orthorhombic Ca4AgAl3 (space group Pmm2); r2SCAN meta-GGA; density of states at the Fermi level: 0.60 per eV per atom
orthorhombic Ag3SiSe4 (space group Pmn2_1); r²SCAN+rVV10; density of states at the Fermi level: 0.58 per eV per atom
La2Y3Co2 (space group C2/m); r2SCAN meta-GGA; density of states at the Fermi level: 0.86 per eV per atom
orthorhombic Sr2In3Bi3 (space group Pmmm); r²SCAN+rVV10; density of states at the Fermi level: 0.37 per eV per atom
orthorhombic VCo5 (space group Cmmm); r2SCAN meta-GGA; density of states at the Fermi level: 0.76 per eV per atom
cubic Ti6Co16Si7 (space group Fm-3m); r2SCAN meta-GGA; density of states at the Fermi level: 0.51 per eV per atom
tetragonal Tb2CdGe2 (space group P4/mbm); r2SCAN meta-GGA; density of states at the Fermi level: 0.29 per eV per atom
tetragonal Mg6In2Sn (space group P4_2/mnm); r2SCAN meta-GGA; density of states at the Fermi level: 0.43 per eV per atom